crystal, symmetry, method, room-temperature resistivity [μΩ·cm]
TiCuAl₆, "Fm3̄m, #225", GGA-PBEsol, 10.3